Calculations on La2NiAuN in P4/mmm, tetragonal with DFT-r2SCAN yield a formation energy of -0.89 eV/atom. With DFT-r2SCAN, we obtain for CaPd4CuGa2 in R-3m, rhombohedral a worst-axis resistivity scaling figure of merit ρ0 × λ of 17.3 ×10⁻¹⁶ Ω m². Calculations on Y8Bi3AsTe4 in R-3m, rhombohedral with r2SCAN+rVV10 yield a bare conduction-electron plasma energy Ep of 3.64 eV, a lowest principal unscreened plasma frequency of 3.59 eV, an energy of the lowest plasmon mode of 15.57 eV, an opaque-surface solar absorptance α_sol of 61 %, a visible light transmittance of a 10 nm film of 49 % and a spectral width of the indefinite-permittivity range of 0.00 eV. Calculations on Ti2VO5 in C2/c with r2SCAN+U yield an average Bader charge of Ti of 2.33 e, an average Bader charge of V of 1.68 e and an average Bader charge of O of -1.27 e. With DFT-r2SCAN, we obtain for CeHf3O8 in P-1 a bulk modulus of 130 GPa. With r2SCAN with HSE06 band edges, we obtain for Ge on Cu's site in SrCu2GeS4 in P3221 (in the growth that favours it most) a formation energy with the Fermi level at midgap of 1.52 eV. With r2SCAN+U, we obtain for Li2InCrO4 in I-4m2, tetragonal an energy above the convex hull of 64 meV/atom and a calculated density of 5.16 g/cm^3. With DFT-r2SCAN, we obtain for Mg14NiGa in Amm2, orthorhombic an average Bader charge of Ni of -3.73 e and an average Bader charge of Ga of -2.79 e. With DFT-r2SCAN, we obtain for VMnAl2 in F-43m, cubic (uniaxial [110] strain of -2%) a lowest zone-centre optic mode frequency (negative when imaginary) of 210.8 1/cm. Calculations on YNiF6 in P-1, triclinic with DFT-HSE06 yield a computed bandgap of 2.99 eV. With DFT-r2SCAN, we obtain for URu3B2 in P6/mmm, hexagonal an electronic density of states N(EF) with SO coupling of 0.43 per eV per atom. With DFT-r2SCAN, we obtain for V3CP in Cmcm, orthorhombic a magnetic moment of 0.00 μ_B/atom. With r2SCAN+U, we obtain for a neutral O monovacancy in MgVO2 in R-3m, rhombohedral a change in net magnetic moment per vacancy of 0.00 μ_B. Calculations on Ta5Al in Cmmm, orthorhombic with DFT-HSE06 yield a lowest zone-centre optic mode frequency (negative when imaginary) of 68.74 1/cm. Calculations on V5W4Rh in P4/mmm with DFT-r2SCAN yield a bulk modulus of 257 GPa. Calculations on PdTeO4 in C2/c, monoclinic with DFT-HSE06 yield a computed minimum direct band gap of 2.44 eV, a computed band gap including spin-orbit coupling of 2.38 eV and a computed spin-orbit-corrected direct band-gap energy of 2.38 eV. Calculations on Li2MnUCl8 in P2/m, monoclinic with r2SCAN+U+rVV10 yield a largest magnetic moment from the spin density integrated over an atomic sphere of 4.44 μ_B. Calculations on Sr8PtSi2O14 in C2, monoclinic with DFT-r2SCAN yield a mean Sr Bader volume of 16.6 Å³, a mean Pt Bader volume of 12.2 Å³, a mean Si Bader volume of 2.7 Å³ and a mean O Bader volume of 15.3 Å³. With DFT-HSE06, we obtain for NiTl2F6 in P-3m1, trigonal (lattice fixed to that of PdTl2F6) a computed direct gap Eg,dir of 2.461 eV. With r2SCAN+rVV10 shifted to the HSE06 gap, we obtain for RaSrPo2 in R-3m, rhombohedral a computed absorption onset energy minus bandgap of 0.09 eV, a direct absorption edge (α = 10 μm⁻¹) of 2.64 eV, a direct absorption coefficient at 589 nm of 0.00 per μm and an ideal solar conversion efficiency of a 0.5 micron thick PV cell without phonon-assisted absorption of 15.8 %. Calculations on CaMgAmNbO6 in Pc, monoclinic with DFT-HSE06 yield a computed minimum direct band gap of 3.23 eV. With r2SCAN+rVV10, we obtain for CeNBr in P4/nmm a bulk modulus of 43 GPa. Calculations on NdMoReO8 in P21/c, monoclinic with DFT-r2SCAN yield an elastic tensor component C44 of 17.5 GPa, an elastic tensor component C55 of 17.5 GPa, an elastic tensor component C66 of 20.9 GPa, an elastic tensor component C15 of -1.6 GPa, an elastic tensor component C25 of -3.1 GPa and an elastic tensor component C35 of 0.3 GPa. With DFT-r2SCAN, we obtain for Ca6AgZn in I4/mmm, tetragonal a bulk modulus of 24 GPa.